DFT results

Formula & Symmetry & Functional & Remark & Highest optical phonon frequency at Γ [cm-1] \\
\hline
HgCd4Se2Te3 & R3m & Stillinger-Weber (force field) & without LO-TO splitting & 242 \\